Simulation summary

With r2SCAN meta-GGA, we obtain for Rh2ZnIn [P4/mmm] (remark: metallic, and in good metals electrons carry most of the heat) a Wiedemann–Franz electronic thermal conductivity at 300 K of 190 W/m·K, a K/G of 2.25, a longitudinal sound velocity of 5.21 km s⁻¹, a shear sound velocity of 2.75 km s⁻¹, a v_m of 3.08 km s⁻¹, a T_D of 373 K and a κ_min of 0.99 W/m·K.